Ba₂O₆UZn (Fm-3m, cubic), (001) biaxial strain, ε∥ = +4.5%, ε⊥ = 0 / SevenNet-0 (machine-learned potential) / energy relative to the unstrained structure 36.56 meV/atom / average in-plane normal stress (+ tensile, − compressive) 7.058 GPa
NbP2 (C2/m), -0.5% biaxial strain in the (001) plane / HSE06 / energy relative to the unstrained structure 0.952 meV/atom / average in-plane normal stress (+ tensile, − compressive) -1.691 GPa
CuO₃Si (Pmma, orthorhombic), (001)-plane biaxial strain: +0.5% / SevenNet-0+D3(BJ) (machine-learned potential) (remark: not the ground state) / energy relative to the unstrained structure 0.254 meV/atom / average in-plane normal stress (+ tensile, − compressive) 0.710 GPa
Al₅IrNi₂Ru₂ (P4mm, tetragonal), +3% strain along the [100] axis, no transverse cell relaxation / PET-OMat-S (machine-learned potential) / energy relative to the unstrained structure 9.623 meV/atom / longitudinal stress in uniaxial tension (+) or compression (−) 7.637 GPa